Computed values

r2SCAN meta-GGA predicts that Y2Rh4Ga3 in Cmce has a ρλ figure of merit along the worst transport axis of 52.1 ×10⁻¹⁶ Ω m². r²SCAN+rVV10 predicts that amorphous Si0.65Zn0.35O1.65 (remark: a learned potential made the glass; this method failed its lab check; its conductivities tend to be low) has an Allen-Feldman thermal conductivity at 300 K of 0.732 W/(m·K) and a thermal diffusivity D at T = 300 K of 0.382 mm²/s. r²SCAN+rVV10 with HSE06 band edges predicts that F-43m ZnTe(110) on P42/nmc ZrO2(100) has a valence-band offset (ZnTe minus ZrO2) of 2.94 eV and a conduction-band offset (ZnTe minus ZrO2) of -0.72 eV. r2SCAN meta-GGA predicts that Ni2Pt6Al in C2/m has a μ0M of 0.24 T and a spin polarisation P(EF) of -26 %. r2SCAN meta-GGA predicts that SnInCu2S4 in I-42m has a visible light transmittance of a 10 nm film of 71 %, a width of the photon-energy range with hyperbolic dispersion of 0.17 eV and an average interband dielectric loss factor ε″ over the 800–2500 nm band of 2.7. r2SCAN meta-GGA predicts that La5Ni2Ga in I4/mcm has a La 5d projected DOS at the Fermi level (states/eV per La atom) of 0.70, a La 4f projected DOS at the Fermi level (states/eV per La atom) of 0.075, a Ni 3d projected DOS at the Fermi level (states/eV per Ni atom) of 0.24, a Ga 4s projected DOS at the Fermi level (states/eV per Ga atom) of 0.024 and a Ga 4p projected DOS at the Fermi level (states/eV per Ga atom) of 0.42. r2SCAN meta-GGA predicts that TcPbO3 in Fd-3m has a theoretical density of 8.41 g/cc, a ΔE vs. competing phases of 35 meV/atom, a cohesive energy per atom of 5.00 eV atom⁻¹ and a N(EF) of 0.20 per eV per atom. r²SCAN with HSE06 band edges predicts that Na vacancy in Na3BP2 in P21/c (site 4e at 0.22 0.03 0.39) (remark: further charges may be stable) has a (0/1−) thermodynamic transition level above the valence band edge of 0.49 eV and a (0/1−) thermodynamic transition level below the conduction band edge of 2.12 eV. r²SCAN+rVV10 gives (H3O)2SnCl6·8H2O in P21/c a Bader partial charge averaged over Sn sites of 2.15 e, a Bader partial charge averaged over O sites of -1.25 e, a Bader partial charge averaged over H sites of 0.64 e and a Bader partial charge averaged over Cl sites of -0.63 e. HISS+SOC predicts that a (010)-oriented surface of Ag2SiSe3 in P21/c (6.9 Å slab) has a theoretical bandgap of 2.64 eV. r2SCAN meta-GGA predicts that AlPd4V in P4/mmm has a 400–700 nm absorption cross section per volume of a sphere in water in the small-particle limit of 17 μm²/μm³ and a 700–1350 nm absorption cross section per volume of a sphere in water in the small-particle limit of 4.1 μm²/μm³. HSE06+D3 gives AlSe in R-3m a theoretical minimum vertical gap between the valence and conduction bands of 2.93 eV, a theoretical density of 3.67 g/cc and a ΔE vs. competing phases of 46 meV/atom. r²SCAN+U shifted to the HSE06 gap predicts that MoV2TiO6 in R3 has a long-wavelength index of refraction of 2.64, an ε∞ of 6.97, a n at 589 nm of 2.30, a birefringence Δn at long wavelengths of 0.032, an optical anisotropy Δn (589 nm) of 1.487 and a photon energy hν at the 1 per micron onset of direct absorption of 1.86 eV. r2SCAN meta-GGA gives Ir5CoV2 in Pbam a V 3d orbital occupancy per atom of 3.8, a band center ε_3d − EF of occupied V states of -2.77 eV, a Co 3d orbital occupancy per atom of 7.8, a band center ε_3d − EF of occupied Co states of -2.25 eV, an Ir 5d orbital occupancy per atom of 7.9 and a band center ε_5d − EF of occupied Ir states of -3.81 eV. r²SCAN+rVV10 gives Te2SO3 in P21 a formation energy per atom of -0.86 eV atom⁻¹. r²SCAN+rVV10 predicts that amorphous ZrScOxNy (Zr:Sc = 87:13, O:N = 51:49) (remark: a learned potential made the glass) has a minimum thermal conductivity κ_min at 300 K from the Cahill model of 1.0 W/(m·K), a Cahill minimum lattice thermal conductivity κ_min at high temperature of 1.2 W/(m·K), a longitudinal elastic wave speed of 6.05 km s⁻¹ and a shear wave speed of 3.14 km s⁻¹.